First-principles data

Within hybrid DFT (HSE06), a neutral Sr monovacancy (site 2 of 2) in FeSr4SbO8 [Cmmm] (28-atom cell, from the pure elements) (remark: not the ground state; doubtful: it includes the strain energy of another functional's geometry) is found to have a formation energy of 7.63 eV.